DFT results

PBE+D3(BJ) run on rhombohedral InSbSTe₂ (R3m) finished: volume of the unit cell (hexagonal axes, 15 atoms) = 419.1 Å³
r²SCAN+rVV10 run on monoclinic Ba₅As₃ (C2/m) finished: volume of the unit cell = 1197 Å³, number of atoms in the cell = 32
PET-OMat-S+D3(BJ) (machine-learned potential) run on trigonal Cd₂Hg₆S₅Se₃ (P3m1) finished: volume of the unit cell (16 atoms) = 433.0 Å³
LDA run on monoclinic In₅BP₆ (Cm) finished: volume of the unit cell (24 atoms) = 528.4 Å³
r²SCAN+rVV10 run on tetragonal Li₂MgBr₄ (I4̄2m) finished: volume of the unit cell = 385.0 Å³, number of atoms in the cell = 14, volume per atom = 27.50 Å³
r²SCANh run on orthorhombic tungsten(IV) telluride (Pmn2₁) finished: volume of the unit cell = 333.2 Å³, number of atoms in the cell = 12
PET-OMat-S (machine-learned potential) run on MoNbAl6 (C2/m) finished: volume of the unit cell = 249.2 Å³, number of atoms in the cell = 16, volume per atom = 15.58 Å³
r2SCAN run on tetragonal TaVAl₆ (P4/mmm) finished: volume of the unit cell (8 atoms) = 120.3 Å³